| crystal | space group | functional | result |
|---|---|---|---|
| Ga₂Pt₉Sc | P4/mmm | r2SCAN meta-GGA | plasma frequency 4.00 eV; rms Fermi velocity 3.78 ×10⁵ m/s; resistivity times mean free path 12.5 ×10⁻¹⁶ Ω m²; lowest plasma frequency 3.44 eV; highest plasma frequency 4.25 eV; resistivity times mean free path along best axis 11.2 ×10⁻¹⁶ Ω m² |
| TiMn₂Li₃Se₆ | C2/m | r2SCAN meta-GGA | plasma frequency 1.59 eV; rms Fermi velocity 2.39 ×10⁵ m/s; resistivity times mean free path 50.1 ×10⁻¹⁶ Ω m²; lowest plasma frequency 1.23 eV; highest plasma frequency 1.96 eV; resistivity times mean free path along best axis 35.6 ×10⁻¹⁶ Ω m² |
| Sr3NiIr2O9 | P-3m1 | r²SCAN+U | plasma frequency 1.89 eV; rms Fermi velocity 3.03 ×10⁵ m/s; resistivity times mean free path 42.5 ×10⁻¹⁶ Ω m²; lowest plasma frequency 1.13 eV; highest plasma frequency 2.18 eV; resistivity times mean free path along best axis 32.4 ×10⁻¹⁶ Ω m² |
| Fe₉Ti₂Hf | R3̄m | r2SCAN meta-GGA | plasma frequency 3.18 eV; rms Fermi velocity 3.73 ×10⁵ m/s; resistivity times mean free path 19.1 ×10⁻¹⁶ Ω m²; lowest plasma frequency 2.77 eV; highest plasma frequency 3.36 eV; resistivity times mean free path along best axis 17.1 ×10⁻¹⁶ Ω m² |
| Al₈Sc₃Ca | R3m | r2SCAN meta-GGA | plasma frequency 3.48 eV; rms Fermi velocity 3.56 ×10⁵ m/s; resistivity times mean free path 16.1 ×10⁻¹⁶ Ω m²; lowest plasma frequency 3.22 eV; highest plasma frequency 3.61 eV; resistivity times mean free path along best axis 15.3 ×10⁻¹⁶ Ω m² |
| LiCrAl6 | P4/mmm | r2SCAN meta-GGA | plasma frequency 3.81 eV; rms Fermi velocity 6.31 ×10⁵ m/s; resistivity times mean free path 22.8 ×10⁻¹⁶ Ω m²; lowest plasma frequency 3.68 eV; highest plasma frequency 3.88 eV; resistivity times mean free path along best axis 21.9 ×10⁻¹⁶ Ω m² |
| Ag3Au2Ga3 | Cmcm | r2SCAN meta-GGA | plasma frequency 5.19 eV; rms Fermi velocity 8.27 ×10⁵ m/s; resistivity times mean free path 16.0 ×10⁻¹⁶ Ω m²; lowest plasma frequency 5.04 eV; highest plasma frequency 5.44 eV; resistivity times mean free path along best axis 15.3 ×10⁻¹⁶ Ω m² |
| CuPt₆Mg | Fm3̄m | r2SCAN meta-GGA | plasma frequency 6.17 eV; rms Fermi velocity 5.25 ×10⁵ m/s; resistivity times mean free path 7.54 ×10⁻¹⁶ Ω m² |
| GaLa₂Ge₂ | C2/m | r2SCAN meta-GGA | plasma frequency 1.86 eV; rms Fermi velocity 3.79 ×10⁵ m/s; resistivity times mean free path 57.8 ×10⁻¹⁶ Ω m²; lowest plasma frequency 1.61 eV; highest plasma frequency 2.09 eV; resistivity times mean free path along best axis 46.9 ×10⁻¹⁶ Ω m² |
| Ga₃Ge | P4/mmm | r2SCAN meta-GGA | plasma frequency 12.06 eV; rms Fermi velocity 15.9 ×10⁵ m/s; resistivity times mean free path 5.53 ×10⁻¹⁶ Ω m²; lowest plasma frequency 11.26 eV; highest plasma frequency 13.52 eV; resistivity times mean free path along best axis 4.47 ×10⁻¹⁶ Ω m² |
| Al₂In₃Y₃ | Cmcm | r2SCAN meta-GGA | plasma frequency 2.64 eV; rms Fermi velocity 3.09 ×10⁵ m/s; resistivity times mean free path 23.5 ×10⁻¹⁶ Ω m²; lowest plasma frequency 2.39 eV; highest plasma frequency 2.97 eV; resistivity times mean free path along best axis 18.3 ×10⁻¹⁶ Ω m² |
| AgMg₃Y | P2₁/m | r2SCAN meta-GGA | plasma frequency 3.54 eV; rms Fermi velocity 4.68 ×10⁵ m/s; resistivity times mean free path 20.2 ×10⁻¹⁶ Ω m²; lowest plasma frequency 3.05 eV; highest plasma frequency 3.94 eV; resistivity times mean free path along best axis 16.8 ×10⁻¹⁶ Ω m² |
| ZnIn2Ga | P4/mmm | r2SCAN meta-GGA | plasma frequency 10.08 eV; rms Fermi velocity 14.6 ×10⁵ m/s; resistivity times mean free path 7.37 ×10⁻¹⁶ Ω m²; lowest plasma frequency 9.67 eV; highest plasma frequency 10.28 eV; resistivity times mean free path along best axis 7.24 ×10⁻¹⁶ Ω m² |
| Sc3MnAl3Sn2 | P-62m | r2SCAN meta-GGA | plasma frequency 2.10 eV; rms Fermi velocity 2.29 ×10⁵ m/s; resistivity times mean free path 29.0 ×10⁻¹⁶ Ω m²; lowest plasma frequency 1.88 eV; highest plasma frequency 2.49 eV; resistivity times mean free path along best axis 22.5 ×10⁻¹⁶ Ω m² |
| ScZn4 | I4/mmm | r2SCAN meta-GGA | plasma frequency 6.65 eV; rms Fermi velocity 7.52 ×10⁵ m/s; resistivity times mean free path 8.77 ×10⁻¹⁶ Ω m²; lowest plasma frequency 5.74 eV; highest plasma frequency 7.05 eV; resistivity times mean free path along best axis 7.81 ×10⁻¹⁶ Ω m² |
| Y6Ir5 | Immm | r2SCAN meta-GGA | plasma frequency 3.91 eV; rms Fermi velocity 5.44 ×10⁵ m/s; resistivity times mean free path 19.1 ×10⁻¹⁶ Ω m²; lowest plasma frequency 3.43 eV; highest plasma frequency 4.17 eV; resistivity times mean free path along best axis 16.6 ×10⁻¹⁶ Ω m² |